## TaPt (space group Pmma)
vdW-DF2 results
cell volume V (4 atoms): 70.70 Å³
volume per atom: 17.68 Å³

## Ga3Te2S (space group Cmcm)
optB86b-vdW results
cell volume: 1338 Å³
number of formula units Z: 8

## cubic strontium titanium trioxide
rigid-ion Morse (force field) results
unit cell volume: 60.36 Å³
number of formula units Z: 1

## RhPt2Cu5 (space group I4/mmm)
r2SCAN results
unit cell volume (16 atoms): 205.6 Å³

## ScCuSb2 (space group P4/nmm)
r2SCAN results
unit cell volume: 167.8 Å³
number of atoms in the cell: 8

## Ca2BiSbO6 (space group R-3)
LDA results
unit cell volume (hexagonal axes, 30 atoms): 407.1 Å³

## WC-type hafnium monosulfide (space group P-6m2)
PBEsol results
volume of the conventional unit cell (Z = 1): 33.28 Å³

## LaZr2Ir2 (space group I4/mmm)
r2SCAN results
unit cell volume (10 atoms): 228.4 Å³

## cristobalite-type boron orthophosphate (space group I-4)
HSE06 results
unit-cell volume (Z = 2): 128.5 Å³

## In4GaSb5 (space group Imm2)
r2SCAN results
unit-cell volume: 677.7 Å³
number of formula units Z: 2
volume per atom: 33.88 Å³

## TiCoNiZn (space group F222)
PBEsol results
unit cell volume (Z = 4): 190.3 Å³

## Cd3S2Se (space group P3m1)
MACE-MPA-0 (machine-learned potential) results
volume of the unit cell (6 atoms): 165.4 Å³
volume per atom: 27.57 Å³

## Pa3C (space group Immm)
rev-vdW-DF2 results
volume of the unit cell: 167.0 Å³
number of atoms in the cell: 8

## HoSeH (space group P-6m2)
PET-OMat-S (machine-learned potential) results
remark: not the ground state
unit-cell volume: 49.40 Å³
number of formula units Z: 1
volume per atom: 16.47 Å³

## RuPdNi2Ge4 (space group Pm)
PBE results
volume of the unit cell: 120.3 Å³
number of formula units Z: 1
volume per atom: 15.04 Å³

## Zr5TiZn6 (space group Cmmm)
PBEsol results
unit-cell volume (Z = 2): 416.9 Å³
volume per atom: 17.37 Å³

## TaNbN2 (space group P-6m2)
PBEsol results
cell volume: 41.75 Å³
number of atoms in the cell: 4

## dinickel phosphide (space group Fm-3m)
PBE results
unit cell volume: 145.4 Å³
number of formula units Z: 4

## Pt3NiAl5 (space group P3m1)
PET-OMat-S (machine-learned potential) results
unit-cell volume: 153.8 Å³
number of formula units Z: 1
volume per atom: 17.09 Å³

## Pb3SnS3Se (space group R3m)
PET-MAD-S 1.6 (machine-learned potential) results
cell volume (hexagonal axes): 647.1 Å³
number of formula units Z: 3

## wurtzite zinc monoxide (space group P6_3mc)
LDA results
unit cell volume (Z = 2): 45.14 Å³

## MgZnAl4O8 (space group F-43m)
PBEsol results
volume of the conventional unit cell: 532.0 Å³
number of atoms in the cell: 56

## Ti4FeCo3 (space group P4/mmm)
EAM (force field) results
volume of the conventional unit cell (8 atoms): 113.2 Å³

## Cr2SnSe5 (space group Pnna)
r2SCAN+rVV10 results
unit cell volume (Z = 4): 709.8 Å³